r²SCAN with spin–orbit coupling predicts that hole carriers in CaPdTeO6 in P-31c, trigonal (remark: The holes are so heavy that they may hop rather than move in bands, which the calculation assumes) has a 900 K Seebeck coefficient when doped to 1e+18 carriers per cubic centimeter of 858 μV/K, a 900 K Seebeck coefficient when doped to 1e+19 carriers per cubic centimeter of 660 μV/K, a 900 K Seebeck coefficient when doped to 1e+20 carriers per cubic centimeter of 462 μV/K and a 900 K Seebeck coefficient when doped to 1e+21 carriers per cubic centimeter of 263 μV/K.